{"compound": "CoP2O7", "space_group": "P2_1/c, monoclinic", "method": "r2SCAN+U", "fully spin-polarised energy range at the top of the valence band [eV]": 0.13, "energy separation between the spin-up and spin-down conduction band minima [eV]": 0.08}
{"compound": "Cu3TaTe2Se2", "space_group": "Cmm2", "method": "r2SCAN+SOC", "σaa/τ at zero doping and T = 900 K [×10¹⁸ per Ω m s]": 0.0035, "intrinsic electrical conductivity in the b direction divided by the relaxation time at 900 K [×10¹⁸ per Ω m s]": 0.0031, "relaxation-time-normalized electrical conductivity of the undoped crystal parallel to the c axis at 900 K [×10¹⁸ per Ω m s]": 0.0025}
{"compound": "ordered Mg0.5Zn0.5Te", "space_group": "P-4m2, tetragonal", "system": "+2.4% uniaxial strain along [001], other dimensions held", "method": "DFT (LDA)", "ΔE vs. the undeformed cell [meV per atom]": 3.346, "longitudinal stress in uniaxial tension (+) or compression (−) [GPa]": 1.487}
{"compound": "Ca6PN", "space_group": "C2/m, monoclinic", "method": "r2SCAN+rVV10", "electric field gradient Vzz at P [×10²¹ V/m²]": -1.72, "asymmetry parameter η of the P EFG tensor": 0.43, "electric field gradient Vzz at N [×10²¹ V/m²]": -0.20, "asymmetry parameter η of the N EFG tensor": 0.41, "N NQCC (absolute value) [MHz]": 0.100, "highest pure quadrupole resonance frequency of nitrogen [MHz]": 0.085}
{"compound": "Cd3PAt3", "space_group": "Pm", "method": "r2SCAN+rVV10", "Cd 4d PDOS per atom integrated over occupied states": 10, "mean energy of the filled cadmium 4d states measured from the valence band edge [eV]": -8.16, "P 3p PDOS per atom integrated over occupied states": 4.6, "mean energy of the filled phosphorus 3p states measured from the valence band edge [eV]": -1.58, "At 6p PDOS per atom integrated over occupied states": 5.5, "mean energy of the filled astatine 6p states measured from the valence band edge [eV]": -1.98}
{"compound": "Sr2SnBi2", "space_group": "Immm, orthorhombic", "method": "r2SCAN+rVV10", "volume [A^3/atom]": 34.2}
{"compound": "cubic lanthanum titanium trioxide", "method": "SCAN", "electronic DOS in a window of about ±0.2 eV centered on the Fermi energy [states/eV per atom]": 0.405}
{"compound": "(100)-oriented SrPdIn4 surface", "space_group": "P2_1/m, monoclinic", "system": "8.8 Å film", "method": "DFT-r2SCAN", "calculated band gap [eV]": 0.00}